Computed values

- Ra<sub>3</sub>Hg<sub>2</sub> [P4/mbm]: DFT-r2SCAN formation enthalpy -0.4 eV per atom
- CaZnCu<sub>4</sub> [P-6m2]: DFT-PBEsol electronic DOS in a window of about ±0.4 eV centered on the Fermi energy 0.416 states/eV per atom